Ti2VMo2C4 (P-3m1) by PBEsol => conventional cell volume (Z = 1) 93.24 Å³
Co3Bi (P21/c) by r2SCAN+rVV10 => cell volume V (64 atoms) 1060 Å³, volume per atom 16.57 Å³
NbRuNiCu (P-1) by r²SCAN => unit cell volume 52.81 Å³, number of formula units Z 1, volume per atom 13.20 Å³
Sr2PbTiO6 (Amm2) by PBE (remark: doubtful) => cell volume 287.3 Å³, number of atoms in the cell 20
Tl2RaBaO5 (Cc) by r²SCAN => cell volume V 676.4 Å³, number of formula units Z 4
Y2Pd3Sn5 (Cmc21) by r²SCAN => conventional cell volume (40 atoms) 878.0 Å³, volume per atom 21.95 Å³
Cs3NaLa2Ru2O12 (P-4m2) by r²SCAN => unit cell volume 318.8 Å³, number of atoms in the cell 20, volume per atom 15.94 Å³
GaBAsSb (R3m) by LDA => unit cell volume (hexagonal axes, 12 atoms) 237.5 Å³
MoO3 (P21/c) by r2SCAN+D4 => volume of the conventional unit cell 205.9 Å³, number of atoms in the cell 16
ReMnAl4 (P6422) by r²SCAN => conventional cell volume 256.3 Å³, number of formula units Z 3
CsCrBr3 (C2/c) by r2SCAN+rVV10 => unit cell volume 625.6 Å³, number of atoms in the cell 20
Ba7Mo4O19 (C2/m) by r2SCANh => unit cell volume 883.2 Å³, number of atoms in the cell 60
Ag2ClBr (R-3m) by PBEsol => unit-cell volume (hexagonal axes) 260.3 Å³, number of formula units Z 3, volume per atom 21.69 Å³
CoPtNi3Al5 (I4/mmm) by MACE-MPA-0 (machine-learned potential) => volume of the unit cell (Z = 4) 497.2 Å³
Cs2ZnSnTe4 (I-42m) by HSE06 => unit-cell volume (Z = 2) 633.4 Å³
FeC2O4·2H2O (C2/c) by r2SCAN+U+rVV10 => cell volume (Z = 4) 475.3 Å³
MoCo2Al (P4/mmm) by PET-OMat-S (machine-learned potential) => volume of the conventional unit cell (Z = 1) 48.96 Å³
CuAg3C4N4S4 (P1) by PBEsol => volume of the unit cell 270.1 Å³, number of atoms in the cell 16
La3AlS6 (Cmc21) by HSE06 => volume of the unit cell 1042 Å³, number of atoms in the cell 40
Al2NP (R3m) by N12 => unit-cell volume (hexagonal axes, 12 atoms) 171.9 Å³
L12 VCo3 by r²SCAN => cell volume V 42.00 Å³, number of atoms in the cell 4
Nb2O5 (Pmmn) by PBEsol => cell volume (Z = 2) 194.1 Å³, volume per atom 13.87 Å³
CaCu4Bi2 (R-3m) by LDA => unit-cell volume (hexagonal axes) 389.1 Å³, number of atoms in the cell 21
WTi3CN (Amm2) by PBEsol => volume of the unit cell (Z = 2) 147.4 Å³
Co4SiGe (P-6m2) by PBE => conventional cell volume (6 atoms) 66.72 Å³
CO2 (P42/mnm) by SCAN+rVV10 => unit cell volume 77.37 Å³, number of formula units Z 2, volume per atom 12.89 Å³
Sn3TeS3Se2 (Cm) by r2SCAN+D3(BJ) => unit cell volume 464.0 Å³, number of atoms in the cell 18
Ir3Fe (Cmcm) by PET-OMat-S (machine-learned potential) => unit cell volume (Z = 4) 222.0 Å³, volume per atom 13.87 Å³
YW4B (P21/c) by r²SCAN => cell volume (Z = 8) 793.4 Å³, volume per atom 16.53 Å³
Zn3CrN4 (Pmn21) by r²SCAN => volume of the unit cell 180.5 Å³, number of atoms in the cell 16
CsCl-type TlI (Pm-3m) by WC => volume of the unit cell (Z = 1) 69.50 Å³
rock-salt ScN (Fm-3m) by SevenNet-0 (machine-learned potential) => cell volume V (8 atoms) 91.88 Å³